With r2SCAN, we obtain for CoNi₃Zn₂P₂ in No. 6 a density of 7.34 g/cc, an atomisation energy per atom of 3.86 eV per atom and a N(E_F) of 0.46 per eV per atom. Calculations on CaMgNi₄ in No. 216 with r2SCAN yield a density of 5.93 g/cc, an E_hull (compound itself excluded from the hull) of 5 meV per atom, an atomisation energy per atom of 3.87 eV per atom and a N(E_F) of 0.71 per eV per atom. Calculations on Li₂FeO₃ in No. 12 with r2SCAN yield a density of 3.89 g/cc, an E_hull (compound itself excluded from the hull) of 12 meV per atom and an atomisation energy per atom of 4.61 eV per atom. Calculations on TiMoAl6 in P4/mmm with r2SCAN yield a density of 4.19 g/cc, an E_hull (compound itself excluded from the hull) of -1 meV per atom, an atomisation energy per atom of 4.38 eV per atom and a N(E_F) of 0.22 per eV per atom. Calculations on Na₂W₂O₇ in No. 36 with r2SCAN yield a density of 6.32 g/cc, an E_hull (compound itself excluded from the hull) of 9 meV per atom and an atomisation energy per atom of 5.78 eV per atom. Calculations on IrO₂F₂ in No. 14 with r2SCAN yield a density of 7.17 g/cc, an E_hull (compound itself excluded from the hull) of 81 meV per atom, an atomisation energy per atom of 3.98 eV per atom and a N(E_F) of 0.13 per eV per atom. Calculations on ThGeSe in No. 44 with r2SCAN+rVV10 yield a density of 8.84 g/cc, an atomisation energy per atom of 5.84 eV per atom and a N(E_F) of 0.158 per eV per atom. Experimentally, ThGeSe (phase not stated) has a density of 8.91 g/cm³ (tetragonal, calculated from lattice parameters). Calculations on Zr(BH₄)₄ in No. 215 with r2SCAN+rVV10 yield a density of 1.30 g/cc, an E_hull (compound itself excluded from the hull) of -19 meV per atom and an atomisation energy per atom of 3.46 eV per atom. When it is measured, the density is 1.13 g/cm³. With PBE, we obtain for Bi₂O(SO₄)₂ in No. 5 (spin-unpolarized) a density of 4.92 g/cc and an atomisation energy per atom of 4.35 eV per atom. With r2SCAN, we obtain for ScTi₂Cu₂P₄ in No. 164 (spin-unpolarized) a density of 4.60 g/cc, an atomisation energy per atom of 4.82 eV per atom and a N(E_F) of 0.37 per eV per atom. With r2SCAN+D4, we obtain for MoAs2Te2 in P3m1 a density of 6.38 g/cc and an E_hull (compound itself excluded from the hull) of 6 meV per atom. Calculations on Ba₃CdOs₂O₉ in No. 164 with r2SCAN yield a density of 8.33 g/cc, an E_hull (compound itself excluded from the hull) of -44 meV per atom and an atomisation energy per atom of 5.36 eV per atom. With r2SCAN, we obtain for CoNi2Al4 in P4/mmm a density of 5.18 g/cc, an E_hull (compound itself excluded from the hull) of 110 meV per atom, an atomisation energy per atom of 4.56 eV per atom and a N(E_F) of 0.46 per eV per atom. Calculations on BaCeO₃ in No. 63 with r2SCAN yield a density of 6.32 g/cc, an E_hull (compound itself excluded from the hull) of 87 meV per atom and an atomisation energy per atom of 6.25 eV per atom. Measurements on BaCeO3 (tetragonal perovskite) find a density of 6.363 g/cm³ (theoretical density). Calculations on SrBeI₄ in No. 88 with r2SCAN+rVV10 yield a density of 4.74 g/cc, an E_hull (compound itself excluded from the hull) of 57 meV per atom and an atomisation energy per atom of 3.18 eV per atom. With r2SCAN+U, we obtain for Ba₃VO₃(BO₃) in No. 4 a density of 5.10 g/cc and an E_hull (compound itself excluded from the hull) of 92 meV per atom. Calculations on NaGdS₂ in No. 166 with PBEsol yield a density of 4.50 g/cc. Calculations on SnF4 in I4/mmm with r2SCAN+rVV10 yield a density of 5.11 g/cc, an E_hull (compound itself excluded from the hull) of -556 meV per atom and an atomisation energy per atom of 4.08 eV per atom. In the lab, it shows a density of 4.78 g/cm³ (292 K) and a cohesive energy of 3.69 eV per atom (heats of formation). With r2SCAN, we obtain for SmAu4In2 in I4/mmm a density of 13.50 g/cc and a N(E_F) of 0.28 per eV per atom. With r2SCAN, we obtain for CsLiY2O4 in P2/m a density of 5.02 g/cc and an atomisation energy per atom of 5.70 eV per atom. With r2SCAN+rVV10, we obtain for BaAlSn in No. 187 a density of 4.88 g/cc, an E_hull (compound itself excluded from the hull) of 17 meV per atom, an atomisation energy per atom of 3.72 eV per atom and a N(E_F) of 0.44 per eV per atom. Calculations on Mg2Pb in Fm-3m with r2SCAN yield a density of 5.34 g/cc and an atomisation energy per atom of 2.25 eV per atom. In experiments on it, the density is 5.1 g/cm³ (antifluorite). With r2SCAN+U, we obtain for FeSnO₂F₂ in No. 109 a density of 5.53 g/cc. With r2SCAN+rVV10, we obtain for La₂Pt₂H in No. 38 a density of 10.87 g/cc, an atomisation energy per atom of 5.63 eV per atom and a N(E_F) of 0.57 per eV per atom. Calculations on LaAuSb in P63/mmc with r2SCAN+rVV10 yield a density of 9.51 g/cc, an atomisation energy per atom of 4.72 eV per atom and a N(E_F) of 0.04 per eV per atom. With r2SCAN+rVV10, we obtain for Hf2NbO6Br in P1 a density of 6.80 g/cc, an E_hull (compound itself excluded from the hull) of 88 meV per atom and an atomisation energy per atom of 7.05 eV per atom. With r2SCAN, we obtain for TiTeSe in No. 11 a density of 5.28 g/cc, an E_hull (compound itself excluded from the hull) of 9 meV per atom, an atomisation energy per atom of 4.22 eV per atom and a N(E_F) of 0.25 per eV per atom. Experiment gives TiTeSe (CdI2 type, P-3m1) a density of 5.79 g/cm³ (X-ray diffraction). Calculations on VReRuGe in F-43m with r2SCAN yield a density of 12.52 g/cc, an E_hull (compound itself excluded from the hull) of 104 meV per atom, an atomisation energy per atom of 5.86 eV per atom and a N(E_F) of 0.20 per eV per atom. With r2SCAN+rVV10, we obtain for SnBrF in No. 62 a density of 5.23 g/cc, an E_hull (compound itself excluded from the hull) of 12 meV per atom and an atomisation energy per atom of 3.59 eV per atom. With r2SCAN+rVV10, we obtain for NaNiHF₂ in No. 123 a density of 3.82 g/cc and an atomisation energy per atom of 3.76 eV per atom. Calculations on PdAuSn2 in Pnnm with r2SCAN yield a density of 10.50 g/cc, an E_hull (compound itself excluded from the hull) of 9 meV per atom, an atomisation energy per atom of 3.80 eV per atom and a N(E_F) of 0.35 per eV per atom. Calculations on Mg3BN3 in P4/mmm with r2SCAN yield a density of 2.80 g/cc, an E_hull (compound itself excluded from the hull) of 65 meV per atom and an atomisation energy per atom of 4.66 eV per atom. Measurements on Mg3BN3 (hexagonal, Mg3BN3(I), low-pressure phase, P63/mmc) find a density of 2.39 g/cm³.